Within r2SCAN meta-GGA, YNi2B2C (yttrium nickel borocarbide) (I4/mmm) is found to have a main component Vzz of the EFG tensor at Y of 6.95 ×10²¹ V/m², an EFG asymmetry parameter η at the Y site of 0.00, a main component Vzz of the EFG tensor at Ni of 2.48 ×10²¹ V/m², an EFG asymmetry parameter η at the Ni site of 0.00, a size of the Ni NMR quadrupolar coupling CQ of 9.73 MHz and a maximum nickel nuclear quadrupole resonance (NQR) frequency of 4.86 MHz.

filled skutterudite NdOs4As12 was studied in r2SCAN meta-GGA, where its real part of the dielectric constant at a wavelength of 633 nm equals 17 and its imaginary part of the dielectric function at 633 nm equals 14.

Cs3TlO2 (Pmmn) was studied in r²SCAN+rVV10, where its E_hull equals 0.0 meV per atom, its cohesive energy of the solid equals 2.92 eV atom⁻¹, its density equals 5.70 g/cm^3 and its formation enthalpy with spin-orbit coupling equals -1.189 eV atom⁻¹.

Within r²SCAN+U and HSE06, AgNi2RuO6 (R3) (remark: signs depend on the cell's orientation) is found to have a piezoelectric strain coefficient d11 of -2.6 pC/N, a piezoelectric strain coefficient d14 of 0.3 pC/N, a piezoelectric strain coefficient d15 of -3.1 pC/N, a piezoelectric strain coefficient d22 of 1.7 pC/N, a piezoelectric strain coefficient d31 of 0.4 pC/N and a piezoelectric strain coefficient d33 of -3.9 pC/N.